[DFT (LDA)] galena (lead sulphide) (space group No. 225): cell volume V (Z = 4) = 200.5 Å³
[MACE-MPA-0 (machine-learned potential)] Mg3Ti4 (space group No. 139): conventional cell volume (Z = 2) = 267.6 Å³